{"formula": "K2Hg3Te2", "sg": "C2/m, monoclinic", "xc": "r2SCAN shifted to the HSE06 gap+SOC", "calculated offset of the absorption onset above the band gap [eV]": 0.21, "photon energy hν at the 10 per micron onset of direct absorption [eV]": 1.40, "direct optical absorption coefficient α at λ = 589 nm [per μm]": 28, "maximum theoretical PV efficiency for a 0.5-micrometer-thick absorber (direct absorption only) [%]": 7.9}
{"formula": "Pb4TeSe3", "sg": "Cmmm, orthorhombic", "xc": "r2SCAN+rVV10 shifted to the HSE06 gap", "calculated offset of the absorption onset above the band gap [eV]": 0.51, "photon energy hν at the 10 per micron onset of direct absorption [eV]": 1.77, "direct optical absorption coefficient α at λ = 589 nm [per μm]": 28, "maximum theoretical PV efficiency for a 0.5-micrometer-thick absorber (direct absorption only) [%]": 13.5}
{"formula": "Mg30AlTiO32", "sg": "P4/mmm, tetragonal", "xc": "r2SCAN+U shifted to the HSE06 gap", "calculated offset of the absorption onset above the band gap [eV]": 3.18, "photon energy hν at the 10 per micron onset of direct absorption [eV]": 6.34, "direct optical absorption coefficient α at λ = 589 nm [per μm]": 0.023, "maximum theoretical PV efficiency for a 0.5-micrometer-thick absorber (direct absorption only) [%]": 0.3}
{"formula": "BiCuSF2", "sg": "Cmcm, orthorhombic", "xc": "r2SCAN shifted to the HSE06 gap+SOC", "calculated offset of the absorption onset above the band gap [eV]": 0.26, "photon energy hν at the 10 per micron onset of direct absorption [eV]": 3.13, "direct optical absorption coefficient α at λ = 589 nm [per μm]": 0.00, "maximum theoretical PV efficiency for a 0.5-micrometer-thick absorber (direct absorption only) [%]": 6.8}
{"formula": "KGdCoO3", "sg": "Cmcm, orthorhombic", "xc": "r2SCAN+U shifted to the HSE06 gap", "calculated offset of the absorption onset above the band gap [eV]": 0.00, "photon energy hν at the 10 per micron onset of direct absorption [eV]": 4.69, "direct optical absorption coefficient α at λ = 589 nm [per μm]": 0.00, "maximum theoretical PV efficiency for a 0.5-micrometer-thick absorber (direct absorption only) [%]": 11.5}
{"formula": "GeNTe", "sg": "Cm, monoclinic", "xc": "r2SCAN+rVV10 shifted to the HSE06 gap", "calculated offset of the absorption onset above the band gap [eV]": 0.80, "photon energy hν at the 10 per micron onset of direct absorption [eV]": 2.62, "direct optical absorption coefficient α at λ = 589 nm [per μm]": 0.00, "maximum theoretical PV efficiency for a 0.5-micrometer-thick absorber (direct absorption only) [%]": 9.4}
{"formula": "Lu2CBr2", "sg": "R-3m, rhombohedral", "xc": "r2SCAN+rVV10 shifted to the HSE06 gap", "calculated offset of the absorption onset above the band gap [eV]": 0.22, "photon energy hν at the 10 per micron onset of direct absorption [eV]": 1.86, "direct optical absorption coefficient α at λ = 589 nm [per μm]": 19, "maximum theoretical PV efficiency for a 0.5-micrometer-thick absorber (direct absorption only) [%]": 22.8}
{"formula": "Na2AgSbCl8", "sg": "P2/m, monoclinic", "xc": "r2SCAN+rVV10 shifted to the HSE06 gap", "calculated offset of the absorption onset above the band gap [eV]": 0.39, "photon energy hν at the 10 per micron onset of direct absorption [eV]": 1.34, "direct optical absorption coefficient α at λ = 589 nm [per μm]": 3.0, "maximum theoretical PV efficiency for a 0.5-micrometer-thick absorber (direct absorption only) [%]": 15.8}
{"formula": "CeCuMgS3", "sg": "P21/m", "xc": "r2SCAN shifted to the HSE06 gap", "calculated offset of the absorption onset above the band gap [eV]": 0.07, "photon energy hν at the 10 per micron onset of direct absorption [eV]": 2.04, "direct optical absorption coefficient α at λ = 589 nm [per μm]": 7.4, "maximum theoretical PV efficiency for a 0.5-micrometer-thick absorber (direct absorption only) [%]": 26.4}
{"formula": "PdS6Br2", "sg": "P-1, triclinic", "xc": "r2SCAN+rVV10 shifted to the HSE06 gap", "calculated offset of the absorption onset above the band gap [eV]": 0.31, "photon energy hν at the 10 per micron onset of direct absorption [eV]": 3.10, "direct optical absorption coefficient α at λ = 589 nm [per μm]": 0.021, "maximum theoretical PV efficiency for a 0.5-micrometer-thick absorber (direct absorption only) [%]": 13.7}
{"formula": "CsIn2Br3", "sg": "Pmc21, orthorhombic", "xc": "r2SCAN+rVV10 shifted to the HSE06 gap", "calculated offset of the absorption onset above the band gap [eV]": 0.39, "photon energy hν at the 10 per micron onset of direct absorption [eV]": 2.84, "direct optical absorption coefficient α at λ = 589 nm [per μm]": 0.00, "maximum theoretical PV efficiency for a 0.5-micrometer-thick absorber (direct absorption only) [%]": 12.5}
{"formula": "La3SbSe6", "sg": "Cmc21, orthorhombic", "xc": "r2SCAN+rVV10 shifted to the HSE06 gap", "calculated offset of the absorption onset above the band gap [eV]": 0.07, "photon energy hν at the 10 per micron onset of direct absorption [eV]": 1.97, "direct optical absorption coefficient α at λ = 589 nm [per μm]": 10, "maximum theoretical PV efficiency for a 0.5-micrometer-thick absorber (direct absorption only) [%]": 26.6}